Task: estimate the r2SCAN-L result for Hf3TiN [Amm2, No. 38] (remark: doubtful: it includes the strain energy of another functional's geometry).
Answer: energy of mixing from Ti4N and Hf4N in the Cmmm structure 23.77 meV/atom